Computed values

DFT (r2SCAN) gives MoTi2N4 (space group C2/m, No. 12) a density of 5.92 g/cm³, a cohesive energy of 6.20 eV/atom and a states at Fermi level of 0.25 per eV per atom.
r²SCAN with spin–orbit coupling predicts that Ti3VZn4 (space group Pmmm) has an orbital moments (spins along b, V) of -0.026 μB and an orbital moments (spins along c, V) of -0.026 μB.
DFT (r2SCAN) predicts that Na3Ca4P3O15Te (space group P6_3, No. 173) has a density of 3.34 g/cm³.
DFT (r2SCAN) predicts that PdAu2Zn (space group I4/mmm) has a volume of 15.9 Å³ per atom.